When P63/mmc Hf(0001) on Fm-3m CaF2(111) is calculated with r²SCAN+rVV10 (remark: this method failed a lab check: work of separation), the ideal work of separation is 0.52 J/m2.